Simulation summary

r²SCAN gives dirubidium trimolybdate (Rb2Mo3O10) (Pnma, #62) (remark: without LO-TO splitting) a maximum zone-center phonon frequency (no LO-TO splitting) of 992 1/cm.

PBEsol gives Sc2AlN3 (P-3m1, #164) (+3% biaxial strain in the (10-10) plane) (remark: without LO-TO splitting) a maximum zone-center phonon frequency (no LO-TO splitting) of 671 1/cm.

PBEsol predicts that Al3AsSb2 (P3m1) (remark: without LO-TO splitting) has a maximum zone-center phonon frequency (no LO-TO splitting) of 354 1/cm.

PBEsol gives Ga3Ni2 (P-3m1, #164) (remark: without LO-TO splitting) a maximum zone-center phonon frequency (no LO-TO splitting) of 270 1/cm.

r²SCAN gives Lu3Al2F15 (P-1) (remark: without LO-TO splitting) a maximum zone-center phonon frequency (no LO-TO splitting) of 666 1/cm.

r²SCAN gives W2IrPt (Pmm2, #25) (remark: without LO-TO splitting) a maximum zone-center phonon frequency (no LO-TO splitting) of 190 1/cm.

PBEsol predicts that Heusler ZrNi2Ga (Fm-3m, #225) (remark: without LO-TO splitting) has a maximum zone-center phonon frequency (no LO-TO splitting) of 225 1/cm.

r²SCAN gives Zr3O4F4 (P-43m, #215) (remark: without LO-TO splitting) a maximum zone-center phonon frequency (no LO-TO splitting) of 679 1/cm.